Computed values

| Formula | Space group | Functional | Remark | Result |
|---|---|---|---|---|
| LaTaIr2Al | No. 119 | r2SCAN | - | unit cell volume 199.5 Å³; number of formula units Z 2; volume per atom 19.95 Å³ |
| GeSn3Si2N8 | Pm | PBE | - | unit cell volume 197.9 Å³; number of atoms in the cell 14 |
| SrSO | No. 44 | MS1 | - | unit cell volume 130.0 Å³; number of atoms in the cell 6 |
| MoRu5 | No. 189 | MS0 | - | unit cell volume (Z = 1) 82.28 Å³ |
| CoRu3Cu2Al6 | I4mm | PET-OMat-S (machine-learned potential) | - | unit cell volume (24 atoms) 316.1 Å³; volume per atom 13.17 Å³ |
| Sr2ZrAlO6 | No. 225 | r2SCAN | - | unit cell volume (Z = 4) 499.6 Å³ |
| ordered Cd0.4Zn0.6Se | No. 160 | PET-OMAD-S (machine-learned potential) | - | unit cell volume (hexagonal axes) 738.4 Å³; number of atoms in the cell 30 |
| Na2Lu(CO3)(PO4) | No. 11 | r2SCAN | - | unit cell volume 323.0 Å³; number of atoms in the cell 24 |
| cubic PbTiO3 | Pm-3m | TPSS | - | unit cell volume 61.68 Å³; number of formula units Z 1 |
| CmPd3 | No. 221 | PBEsol | not the ground state | unit cell volume 68.35 Å³; number of atoms in the cell 4 |
| PdZrSb2 | No. 129 | PET-OMAD-S (machine-learned potential) | - | unit cell volume 164.0 Å³; number of atoms in the cell 8 |
| Ni6BSi2 | No. 189 | PBE | - | unit cell volume (Z = 1) 93.02 Å³; volume per atom 10.34 Å³ |
| MnFeIrGa | No. 216 | r2SCAN | - | unit cell volume (Z = 4) 216.5 Å³ |
| Sr5CaAs4P2 | No. 38 | PBEsol | - | unit cell volume (24 atoms) 679.0 Å³; volume per atom 28.29 Å³ |
| SrPdAs | P63/mmc | PET-OMat-S (machine-learned potential) | - | unit cell volume 145.8 Å³; number of formula units Z 2 |
| Ca2Pb3(AsO4)3Cl | P63/m | r2SCAN | - | unit cell volume 643.4 Å³; number of formula units Z 2 |
| Cs6Tl2ScTe4F23 | No. 10 | r2SCAN+rVV10 | - | unit cell volume (36 atoms) 765.4 Å³ |
| HfMoSb4 | No. 8 | HSE06 | - | unit cell volume 271.9 Å³; number of atoms in the cell 12; volume per atom 22.66 Å³ |
| GeSc2Se2Te2 | I-4m2 | PET-OMAD-S (machine-learned potential) | - | unit cell volume (Z = 2) 357.7 Å³; volume per atom 25.55 Å³ |
| CsCl-type LiPb | - | PET-MAD-S 1.6 (machine-learned potential) | - | unit cell volume 44.55 Å³; number of atoms in the cell 2; volume per atom 22.28 Å³ |
| AlCr2S4 | No. 227 | r2SCAN | - | unit cell volume (Z = 8) 1013 Å³ |
| Ti2OsIrCu | No. 107 | PBE | - | unit cell volume (10 atoms) 144.4 Å³ |
| ZrGeSi | F222 | PBEsol | - | unit cell volume 405.5 Å³; number of atoms in the cell 24; volume per atom 16.90 Å³ |
| GdCuO2 | R-3m | r2SCAN | - | unit cell volume (hexagonal axes) 192.4 Å³; number of atoms in the cell 12; volume per atom 16.04 Å³ |
| CoWO3(BO3) | No. 2 | r2SCAN+U | - | unit cell volume 183.8 Å³; number of atoms in the cell 18 |
| CdZn3SeS2Te | Cm | HSE06 | - | unit cell volume 388.0 Å³; number of formula units Z 2 |
| Li3Au3HF5 | No. 8 | SevenNet-l3i5+D3(BJ) (machine-learned potential) | - | unit cell volume (24 atoms) 288.2 Å³ |
| Ti4Ga3Hg | I4/mmm | MACE-MPA-0 (machine-learned potential) | - | unit cell volume 264.0 Å³; number of formula units Z 2 |
| BiTaS4 | No. 10 | r2SCAN+D3(BJ)+SOC | - | unit cell volume 140.5 Å³; number of formula units Z 1 |
| Ga6TeS2Se3 | No. 150 | PET-OMAD-S+D3(BJ) (machine-learned potential) | - | unit cell volume (Z = 2) 550.3 Å³; volume per atom 22.93 Å³ |
| Al2GaSb3 | R3 | PBEsol | - | unit cell volume (hexagonal axes, 36 atoms) 1042 Å³; volume per atom 28.94 Å³ |
| Ta5Mo | No. 10 | EAM (force field) | - | unit cell volume 105.3 Å³; number of atoms in the cell 6; volume per atom 17.54 Å³ |